Calculated properties

Task: estimate the PBE0 result for C on O's site next to Sr on Hf's site in monoclinic HfO2 in P21/c.
Answer: (-/2-) defect level above the top of the valence band 4.04 eV, (2-/3-) defect level above the top of the valence band 4.36 eV and (3-/4-) defect level above the top of the valence band 4.62 eV

Q: What does PBE0 give for a substitutional tungsten impurity at the hafnium site complexed with a substitutional aluminum impurity at the hafnium site (WHf–AlHf) in HfZrO4 in Pc (chemically ordered alloy) (remark: some electrons of Al_Hf–W_Hf(-4) may be the host's own; Al_Hf–W_Hf(-4) may not be converged; some electrons of Al_Hf–W_Hf(-5) may be the host's own; Al_Hf–W_Hf(-5) may not be converged)?
A: The (4-/5-) defect level above the top of the valence band is 5.67 eV.

Task: estimate the HSE06 result for a copper vacancy (VCu) in monoclinic Ba2Cu2Cd2S5 in C2/m (remark: further charges may be stable).
Answer: (0/-) defect level above the top of the valence band 0.06 eV and (0/-) defect level below the bottom of the conduction band 2.14 eV

Task: estimate the DD-RSH-CAM result for interstitial carbon (C(i)) in zincblende GaAs.
Answer: (2+/+) defect level above the top of the valence band 0.02 eV, (2+/+) defect level below the bottom of the conduction band 1.51 eV, (+/0) defect level above the top of the valence band 0.58 eV and (+/0) defect level below the bottom of the conduction band 0.94 eV

Task: estimate the HSE06 result for La on Sr's site in Sr3B6O11F2 in P21 (site 2a at 0.45 0.16 0.95).
Answer: (+/0) defect level above the top of the valence band 5.83 eV, (+/0) defect level below the bottom of the conduction band 1.41 eV, (0/-) defect level above the top of the valence band 5.89 eV and (0/-) defect level below the bottom of the conduction band 1.36 eV

Q: What does r2SCAN with HSE06 band edges give for a substitutional lithium impurity at the calcium site (LiCa) in monoclinic CaAl2SiO6 in Cc (remark: further charges may be stable)?
A: The (0/-) defect level above the top of the valence band is 2.00 eV and the (0/-) defect level below the bottom of the conduction band is 4.64 eV.

Task: estimate the r2SCAN with HSE06 band edges result for interstitial hydrogen (H(i)) in tetragonal Ca2GeSiN4 in I-4.
Answer: (+/-) defect level above the top of the valence band 3.02 eV and (+/-) defect level below the bottom of the conduction band 1.99 eV

Q: What does HSE06 give for a nitrogen self-interstitial (N(i)) in phenacite-type Ge3N4 (remark: further charges may be stable)?
A: The (-/3-) defect level above the top of the valence band is 3.06 eV and the (-/3-) defect level below the bottom of the conduction band is 0.65 eV.

Q: What does HSE06 give for a substitutional tellurium impurity at the aluminum site (TeAl) in a-Al0.5N0.5 (⟨…⟩ over sites) (remark: this method failed its lab check in oxides; a learned potential made the glass)?
A: The (2+/+) defect level above the top of the valence band is 0.37 eV, the (2+/+) defect level below the bottom of the conduction band is 3.15 eV, the (+/0) defect level above the top of the valence band is 2.39 eV and the (+/0) defect level below the bottom of the conduction band is 1.12 eV.

Q: What does HSE06 give for a substitutional phosphorus impurity at the nitrogen site (PN) in a-N0.5714Si0.4286 (⟨…⟩ over sites) (remark: this method failed its lab check in oxides; a learned potential made the glass; the carrier often lies away from the defect)?
A: The (0/-) defect level above the top of the valence band is 3.18 eV and the (0/-) defect level below the bottom of the conduction band is 1.03 eV.

Q: What does HSE06 give for Zn on In's site in CuMg2InS4 in I-42m (remark: further charges may be stable)?
A: The (0/-) defect level above the top of the valence band is 0.48 eV and the (0/-) defect level below the bottom of the conduction band is 1.93 eV.

Task: estimate the r²SCAN result for Ca on Zr's site next to interstitial H in monoclinic ZrO2 in P21/c.
Answer: (-/3-) defect level above the top of the valence band 3.68 eV

Task: estimate the HSE06 result for a substitutional germanium impurity at the antimony site (GeSb) in tetragonal Hf2Pd2AlSb in I-42d.
Answer: (0/-) defect level above the top of the valence band 0.05 eV and (0/-) defect level below the bottom of the conduction band 0.64 eV

Q: What does r2SCAN+rVV10 with HSE06 band edges give for Br on Se's site in α-SnSe in Pnma (remark: further charges may be stable)?
A: The (+/0) defect level above the top of the valence band is 1.04 eV and the (+/0) defect level below the bottom of the conduction band is 0.00 eV.

Task: estimate the HSE06 result for an oxygen vacancy (VO) in rhombohedral Na8Si7O18 in R-3m (Wyck. 18h, x/a = 0.08, y/b = 0.92, z/c = 0.09) (remark: The perfect crystal gains by a distortion that a defect or a carrier set off in another calculation, so it is probably unstable at 0 K, and these numbers are for the undistorted form).
Answer: (2+/+) defect level above the top of the valence band 2.48 eV, (2+/+) defect level below the bottom of the conduction band 4.02 eV, (+/0) defect level above the top of the valence band 3.39 eV, (+/0) defect level below the bottom of the conduction band 3.11 eV, (0/-) defect level above the top of the valence band 6.50 eV and (0/-) defect level below the bottom of the conduction band 0.00 eV

Q: What does HSE06 give for a substitutional zirconium impurity at the praseodymium site (ZrPr) in triclinic NaPr(SeO4)2 in P-1 (remark: 4f levels left out)?
A: The (+/-) defect level above the top of the valence band is 3.38 eV and the (+/-) defect level below the bottom of the conduction band is 2.40 eV.